Computed values

Tl3Mn2I8 (C2/m); r2SCAN+U+rVV10; calculated E_gap: 0.00 eV
TaSbO4 (Pnna), electrons in the conduction band; r2SCAN + SOC; thermoelectric power (TEP) at 300 K with doping of 1e+18 per cubic centimetre: -660 μV K⁻¹; thermoelectric power (TEP) at 300 K with doping of 1e+19 per cubic centimetre: -462 μV K⁻¹; thermoelectric power (TEP) at 300 K with doping of 1e+20 per cubic centimetre: -271 μV K⁻¹; thermoelectric power (TEP) at 300 K with doping of 1e+21 per cubic centimetre: -101 μV K⁻¹
hexavanadium tridecaoxide (C2/m); GGA-PBEsol; spin moment of vanadium: 0.59 Bohr magnetons; spin moment of oxygen: 0.09 Bohr magnetons
Au4Ag (C2/m), (110) surface, 6.9 Å film; HSE; electron work function: 4.96 eV
C10H8N2 (P21/c); r2SCAN+rVV10; carbon 2p occupation number per atom: 2.7; occupied C 2p band center relative to the valence band maximum: -4.17 eV; hydrogen 1s occupation number per atom: 0.7; occupied H 1s band center relative to the valence band maximum: -4.97 eV; nitrogen 2p occupation number per atom: 3.0; occupied N 2p band center relative to the valence band maximum: -4.26 eV
Zr3NiRhCuAl3 (P-6); r²SCAN (remark: metallic, and in good metals electrons carry most of the heat); K/μ: 2.08; longitudinal sound velocity: 6.07 km/s; speed of sound (transverse waves): 3.28 km/s; average sound velocity: 3.66 km/s; Debye temperature θ_D: 428 K; minimum lattice thermal conductivity: 1.1 W/(m·K)
RbBi(SCN)4 (P21212); r²SCAN; electron Fröhlich coupling constant: 5.58; average LO phonon energy: 24 meV
Sc2Mn2CSi2(100) slab (I4/mmm), 9.4 Å thin film; LDA; electron work function: 4.13 eV